First-principles data

compound  space group  functional  remark  result
CoCuSi₂  Pmn2₁, #31  PET-OMat-S (machine-learned potential)  doubtful: it relaxed to a cell whose proportions differ from the given one's by over 8%  conventional cell volume (Z = 2) 100.0 Å³; volume per atom 12.50 Å³
Ba₂TeClF₂  Cmmm, #65  r2SCAN  -  unit cell volume (Z = 4) 721.9 Å³
ZnTiNb₂O₈  C2/c, #15  HSE06  -  unit cell volume (Z = 4) 528.0 Å³
CuGaSi₂As₄  I4̄2m, #121  r2SCAN  -  unit cell volume (Z = 2) 336.8 Å³
ZrMnIr  Imma, #74  PET-OMat-S (machine-learned potential)  -  unit cell volume (Z = 4) 190.9 Å³; volume per atom 15.91 Å³
RhCoPt2  P4/mmm  PBE  -  volume of the conventional unit cell (Z = 2) 113.8 Å³
wurtzite AlN  P6₃mc, #186  r2SCAN  -  cell volume 41.61 Å³; number of formula units Z 2
monoclinic InGaO₃  C2/m, #12  r2SCAN  -  volume of the conventional unit cell 246.7 Å³; number of atoms in the cell 20
InAl₃O₆  Cm, #8  PBE  -  unit-cell volume 217.7 Å³; number of formula units Z 2; volume per atom 10.89 Å³
AgTeOF₅  P1̄, #2  r2SCAN  -  volume of the conventional unit cell 238.9 Å³; number of formula units Z 2
Bi₂SbAsSeTe₅  Pm, #6  PET-MAD-S 1.6+D3(BJ) (machine-learned potential)  -  cell volume V (Z = 1) 318.2 Å³
SnZr₃STe₇  P3m1, #156  rev-vdW-DF2  -  unit cell volume (12 atoms) 369.4 Å³; volume per atom 30.78 Å³
TaNiCu  P6̄m2, #187  r2SCAN  -  unit cell volume (Z = 1) 39.33 Å³
KLi2P  R-3m  r²SCAN0  -  unit-cell volume (hexagonal axes) 260.5 Å³; number of formula units Z 3
K₂CaZrTe₄  P2/m, #10  r²SCAN+rVV10  -  conventional cell volume 271.3 Å³; number of formula units Z 1
MgPtIn5  P4/mmm  r2SCAN  -  volume of the conventional unit cell 162.5 Å³; number of formula units Z 1